Simulation summary

Co2 Ge1 Si1 Ta2 (Pm) by HISS → V/N 13.9 Å3/atom
Mg5Ir2Cu (Pbam) by r2SCAN → V/N 16.0 Å3/atom